SOGGA gives intermetallic TaCo (Pm3̄m, no. 221) (-3% biaxial strain in the (001) plane) (remark: not the ground state) a mean in-plane stress, positive in tension of 3.127 GPa.